Calculated properties

At the HSE06 level, Li2PbSiS4 [I-42m] shows a unit cell volume of 324.0 Å³ and a number of atoms in the cell of 16. According to r2SCAN+rVV10, (H3O)Mg(SO3F)3 [R3] has a unit cell volume (hexagonal axes, 60 atoms) of 792.6 Å³. According to PBEsol, Co₄PdZn₅ [No. 4] has a unit cell volume of 245.0 Å³ and a number of atoms in the cell of 20. According to MACE-MPA-0 (machine-learned potential), NbO2 [I41/amd] has a unit cell volume (12 atoms) of 154.0 Å³. At the MACE-MPA-0 (machine-learned potential) level, V2Cu [Fmmm] shows a unit cell volume of 153.9 Å³ and a number of atoms in the cell of 12. According to PBEsol, Cd3Hg2ZnTe6 [Cm] has a unit cell volume of 791.8 Å³ and a number of atoms in the cell of 24. At the PET-OMAD-S (machine-learned potential) level, NaCl-type LuSe shows a unit cell volume of 176.3 Å³, a number of atoms in the cell of 8 and a volume per atom of 22.03 Å³. According to PBEsol, AgBiCr2O8 [I-4] has a unit cell volume (Z = 2) of 293.5 Å³ and a volume per atom of 12.23 Å³. At the PBEsol level, ScIn₄N₅ [No. 87] shows a unit cell volume of 246.0 Å³ and a number of formula units Z of 2. At the HSE06+D3 level, NaBiO₂ [No. 6] shows a unit cell volume (Z = 1) of 58.28 Å³. According to MACE-MPA-0 (machine-learned potential), Y2Pt2AsSb [R3m] has a unit cell volume (hexagonal axes) of 413.7 Å³ and a number of formula units Z of 3. At the r²SCAN level, La₂Ni₂Ag [No. 65] shows a unit cell volume (Z = 2) of 219.6 Å³. At the r2SCAN+rVV10 level, SnPtSe4 [C2/m] shows a unit cell volume (12 atoms) of 286.1 Å³ and a volume per atom of 23.84 Å³. At the LDA level, TaIr₃Al₂ [No. 123] shows a unit cell volume (6 atoms) of 82.83 Å³. At the r2SCAN+rVV10 level, Y₄Si₉ [No. 1] shows a unit cell volume of 782.0 Å³, a number of atoms in the cell of 39 and a volume per atom of 20.05 Å³. According to r²SCAN, ordered CuGaSe₁.₅S₀.₅ [No. 5] has a unit cell volume (16 atoms) of 335.4 Å³.